{"formula": "HgAl2S4", "sg": "I-4", "xc": "r2SCAN", "most intense Raman peak [cm^-1]": 213, "Raman peak area percent (strongest line)": 46, "Raman efficiency dS/dΩ of the most intense line [×10⁻⁹ per cm per sr]": 1200, "sum of the scattering efficiencies of all Raman lines [×10⁻⁹ per cm per sr]": 2500, "average electronic permittivity ε_el": 5.26}
{"formula": "Cs3CaCd2Br9", "sg": "P-3m1", "xc": "r²SCAN+rVV10 shifted to the HSE06 gap", "absorption threshold for vertical transitions at α = 1 μm⁻¹ [eV]": 3.56, "calculated energy difference ΔE (absorption onset minus band gap) [eV]": 0.32, "absorption threshold for vertical transitions at α = 10 μm⁻¹ [eV]": 4.81, "coefficient of direct absorption for 589 nm light [per μm]": 0.00, "ideal solar cell efficiency for a 0.5 μm thick absorber with direct absorption only [%]": 1.1}
{"formula": "EuBrCl2", "sg": "Pm", "xc": "r²SCAN+rVV10", "Fermi-level DOS projected onto Eu 5d orbitals (per eV per Eu atom)": 0.039, "Fermi-level DOS projected onto Eu 4f orbitals (per eV per Eu atom)": 1.20, "Fermi-level DOS projected onto Br 4p orbitals (per eV per Br atom)": 0.56, "Fermi-level DOS projected onto Cl 3p orbitals (per eV per Cl atom)": 0.26}
{"formula": "LaIrGa3", "sg": "I4mm", "case": "(100) surface, film 6.4 angstroms in thickness", "xc": "PET-OMat-S (machine-learned potential)", "surface energy γ [J m⁻²]": 1.0}
{"formula": "Li2BaCrO4", "sg": "I-42m", "case": "udud magnetic order", "xc": "r²SCAN+SOC", "magnetization M [μB/atom]": 0.0}
{"formula": "ScTaGe", "sg": "P-62m", "case": "(10-11) surface", "xc": "r2SCAN", "remark": "perhaps lowered by a distortion", "surface energy γ [J m⁻²]": 1.9}
{"formula": "Sr2CoGe2O7", "sg": "P-421m", "xc": "r²SCAN+U", "K/μ": 2.43, "longitudinal wave velocity [km s⁻¹]": 5.36, "shear wave velocity [km s⁻¹]": 2.76, "Debye-averaged speed of sound [km s⁻¹]": 3.09, "Θ_D [K]": 375, "minimum lattice thermal conductivity κ_min [W/m-K]": 1.0}
{"formula": "Sr2YIrO6", "sg": "Fm-3m", "xc": "r2SCAN", "d ln μ/d ln V of the magnetic moment μ": 0.06, "modulus of hydrostatic compression [GPa]": 156}
{"formula": "K2NiF4-type K2ZnF4", "xc": "r2SCAN", "rms atomic displacement of potassium per Cartesian direction at 298 K [Å]": 0.124, "rms atomic displacement of zinc per Cartesian direction at 298 K [Å]": 0.088, "rms atomic displacement of fluorine per Cartesian direction at 298 K [Å]": 0.130}
{"formula": "BiAsSe3", "sg": "P2_1/m", "xc": "HSE06 + spin-orbit coupling", "n_i at 300 K [cm⁻³]": 2.4e+16, "n_i at 600 K [cm⁻³]": 1.7e+18, "n_i at 900 K [cm⁻³]": 1.1e+19}
{"formula": "CsCl-type DySb", "xc": "r²SCAN+rVV10", "reflectance at 450 nm [%]": 43, "reflectance at 550 nm [%]": 39, "reflectance at 633 nm [%]": 27, "reflectance at 650 nm [%]": 26}
{"formula": "MgZn2F6", "sg": "P4_2/mnm", "xc": "r2SCAN", "conduction-band density-of-states effective mass [m₀]": 0.50, "effective density of states in the conduction band at 300 K [cm⁻³]": 8.9e+18, "energy of the next conduction band above the lowest one [eV]": 1.89, "effective mass of holes [m₀]": 3.4, "effective hole mass for density of states calculations [m₀]": 14, "effective density of states for holes at T = 300 K [cm⁻³]": 1.3e+21}